DFT results

r2SCAN predicts that Ba2LaNbO6 (space group R-3, No. 148) has a hull distance of 0.0 meV atom⁻¹, a cohesive energy of the solid of 6.44 eV atom⁻¹ and a theoretical density of 6.18 g/cm³.
r2SCAN+rVV10 predicts that hexagonal WC(10-10) grown on orthorhombic TiSi(110) has an interface separation energy of 3.49 J/m², a closest atomic contact across the interface of 1.86 Å and a contact potential difference of 1.39 eV.
r2SCAN gives Cu7As (space group Fm-3m, No. 225) a volume per atom of 12 Å^3/atom.
r2SCAN predicts that KAgSeO4 (space group P31c, No. 159) has a Se–O nearest-neighbor distance of 1.64 Å, an Ag–O nearest-neighbor distance of 2.31 Å and a K–O nearest-neighbor distance of 2.82 Å.
r2SCAN predicts that Ca3MnNb3N8 (space group R-3m, No. 166) has a Fermi-level density of states of 0.17 per eV per atom.
r2SCAN gives Co3Ga (space group P63/mmc, No. 194) a volume per atom of 11 Å^3/atom.
r2SCAN+rVV10 predicts that Hf0.78Sc0.22O1.89 glass (remark: a learned potential made the glass; this method failed its lab check; its conductivities tend to be low) has an Allen-Feldman thermal conductivity at 600 K of 1.00 W/(m K).
AM05 predicts that a neutral N interstitial defect in Li2IrSi3 (space group P63/mmc, No. 194) (periodic cell with 36 atoms) has an average DOS within approximately ±0.4 eV of the Fermi level of 0.271 states/eV per atom.
r2SCAN predicts that Tl2PbMo2O8 (space group R-3m, No. 166) has an average Bader charge of Tl of 0.84 e, an average Bader charge of Pb of 1.54 e, an average Bader charge of Mo of 2.66 e and an average Bader charge of O of -1.07 e.
r2SCAN+U predicts that Li4Ni3Ti3Sb2O16 (space group Cm) has a B0 of 147 GPa.
r2SCAN gives Zr2CoCuGe2 (space group I-42d) a net spin moment of 0.0 μB/atom.
PBEsol gives RbPtO6I (space group P312, No. 149) (in the KPtO6I lattice) a B0 of 75 GPa.
HSE06 predicts that FrTlAs (space group P-1, No. 2) has a theoretical smallest direct gap of 0.55 eV, a theoretical electronic band gap Eg with SOC included of 0.19 eV and a theoretical min. direct gap (incl. SOC) of 0.54 eV.
r2SCAN+rVV10 and r2SCAN gives C3H4AgN3 (space group Pna21, No. 33) a Frohlich constant for electrons of 2.23, an electron-polaron binding energy Eb of 43 meV, an effective mass of the electron polaron of 1.6 mₑ and a mean polar LO phonon energy of 19 meV.
r2SCAN shifted to the HSE06 gap predicts that Na2CrO4·4H2O (space group P21/c, No. 14) has a direct-transition absorption onset at α = 1 × 10⁴ cm⁻¹ of 4.75 eV, a theoretical absorption onset relative to the band gap of 0.02 eV, a direct-transition absorption onset at α = 10 × 10⁴ cm⁻¹ of 4.76 eV, a direct contribution to the absorption coefficient at 589 nm of 0.00 per μm and an ideal PCE at 0.5 μm absorber thickness (direct transitions only) of 0.0 %.
r2SCAN gives MnGa2Se4 (space group I-42m) (at 300 K) a phonon thermal conductivity of 8.9 W/(m K), an isotopically pure lattice thermal conductivity of 9.1 W/(m K), a κph with boundary scattering for 100 nm grains of 4.7 W/(m K), a thermal diffusivity α (lattice only) of 5.7 mm²/s, a constant-volume volumetric heat capacity ρc_v of 1.57 MJ/(m³ K) and a heat-capacity-weighted anharmonic phonon linewidth as a percentage of frequency of 0.80.
r2SCAN predicts that Zr3Cu4Zn4 (space group C2/m) has a partial DOS of Zr 4d states at EF per eV and Zr atom of 1.49, a partial DOS of Cu 3d states at EF per eV and Cu atom of 0.14 and a partial DOS of Zn 3d states at EF per eV and Zn atom of 0.020.
r2SCAN shifted to the HSE06 gap gives K4BiPu3O12 (space group I4/mmm, No. 139) a theoretical absorption onset relative to the band gap of 0.00 eV, a direct-transition absorption onset at α = 10 × 10⁴ cm⁻¹ of 2.28 eV, a direct contribution to the absorption coefficient at 589 nm of 6.6 per μm and an ideal PCE at 0.5 μm absorber thickness (direct transitions only) of 26.9 %.
r2SCAN+U+rVV10 shifted to the HSE06 gap predicts that K3PbMn2Cl9 (space group P-3m1, No. 164) has a refractive index at 589 nm (E ⊥ c) of 1.80 and a refractive index along the c axis at 589 nm of 1.84.
r2SCAN gives W2Ti (space group Cmcm) (on the lattice of W2Mo) a mean nearest-neighbour distance of 2.680 Å and an average distance from the Ti site to its 8 nearest neighbors of 2.762 Å.
r2SCAN + SOC predicts that alpha-GeSe (space group Pnma) (remark: The undoped crystal's own electrons and holes change the coefficient by 10 μV/K or more up to 10¹⁸ per cm³ at 900 K, and the second set's often at heavier doping and lower temperature too. Those values hang on the gap, and on giving electrons and holes the same relaxation time. r2SCAN usually makes a gap too narrow. HSE06 gives these bands a gap of 1.34 eV) has a ratio of a-axis electrical conductivity to relaxation time at 600 K without doping of 0.00091 ×10¹⁸ per Ω m s, a ratio of a-axis electrical conductivity to relaxation time at 900 K without doping of 0.047 ×10¹⁸ per Ω m s, an intrinsic b-axis conductivity per unit relaxation time (σb/τ) at T = 600 K of 0.00019 ×10¹⁸ per Ω m s, an intrinsic b-axis conductivity per unit relaxation time (σb/τ) at T = 900 K of 0.013 ×10¹⁸ per Ω m s, a relaxation-time-normalized electrical conductivity of the undoped crystal parallel to the c axis at 600 K of 0.00024 ×10¹⁸ per Ω m s and a relaxation-time-normalized electrical conductivity of the undoped crystal parallel to the c axis at 900 K of 0.017 ×10¹⁸ per Ω m s.
HSE06 gives delafossite CuAlO2 (space group R-3m) a theoretical smallest direct gap of 3.97 eV.
r2SCAN+U+rVV10 gives CoPO3F·3H2O (space group P-1, No. 2) a number of 3d electrons per cobalt atom in filled states of 7.2, a barycentre of the filled part of the Co 3d band referenced to the valence band edge Ev of -2.24 eV, a number of 1s electrons per hydrogen atom in filled states of 0.4, a barycentre of the filled part of the H 1s band referenced to the valence band edge Ev of -7.88 eV, a number of 3p electrons per phosphorus atom in filled states of 1.0 and a barycentre of the filled part of the P 3p band referenced to the valence band edge Ev of -6.00 eV.
r2SCAN predicts that MgMn2S4 (space group P2/m, No. 10) has a hole mass 21° off [101] of 0.85 mₑ, a mh* (∥ b) of 1.1 mₑ and a m* of holes at 22° from the a-axis of 2.5 mₑ.
HSE06 predicts that C7H13Cl2N3O2 (space group P21, No. 4) has a theoretical smallest direct gap of 5.64 eV and a theoretical electronic band gap Eg with SOC included of 5.61 eV.
r2SCAN gives PbHClF2 (space group P21/m, No. 11) an effective electron mass in the b direction of 0.52 mₑ, an electron effective mass at 8° from the c axis of 0.57 mₑ and an electron effective mass at 8° from the normal to the bc plane of 0.80 mₑ.
r2SCAN predicts that La2Pt6SiB (space group I4mm, No. 107) (remark: metallic, and in good metals electrons carry most of the heat) has a Pugh's ratio B/G of 2.89, a longitudinal elastic wave velocity (vl) of 4.14 km/s, a shear-wave speed cs of 2.01 km/s, an average sound speed v_avg of 2.26 km/s, a Debye temperature of 258 K and a minimum lattice thermal conductivity of 0.67 W/(m K).
r2SCAN with HSE06 band edges gives C replacing O in Na14Cd2O9 (space group P-3, No. 147) (6g site at (0.04, 0.69, 0.66), under growth conditions most favorable to the defect) (remark: further charges may be stable) a formation energy at the VBM for charge state +2 of 1.73 eV, a formation energy at the VBM for charge state +1 of 3.90 eV, a formation energy at the VBM for charge state 0 of 6.25 eV and a formation energy at the VBM for charge state -1 of 9.29 eV.
r2SCAN gives LaMn2Al2C (space group P4/mmm) a volume per atom of 16 Å^3/atom.
PBEsol gives MnCo2Ga3 (space group P4/mmm, No. 123) (-3.6% biaxial strain parallel to (110)) an average DOS within approximately ±0.2 eV of the Fermi level of 0.459 states/eV per atom, a spin polarization ratio near the Fermi energy of -3.13 %, a maximum spin magnetic moment on a single atom of 2.132 μ_B, an E_strained − E_unstrained of 32.07 meV atom⁻¹ and an average in-plane stress (tensile positive) of -12.95 GPa.
r2SCAN predicts that SrMnCoP2 (space group I-4m2, No. 119) has a stiffness matrix element C33 of 102.6 GPa, a stiffness matrix element C44 of 51.02 GPa, a Hill-averaged Poisson ratio of 0.242, a polycrystalline P-wave velocity of 5.789 km/s, a shear sound speed (polycrystalline) of 3.379 km/s and a θD from the mean sound velocity of 438.0 K.
r2SCAN+rVV10 predicts that YSeI (space group Pmmn, No. 59) has a hull distance of 0.0 meV atom⁻¹, a cohesive energy of the solid of 4.78 eV atom⁻¹, a theoretical density of 4.65 g/cm³ and a ΔEf with SOC of -1.940 eV atom⁻¹.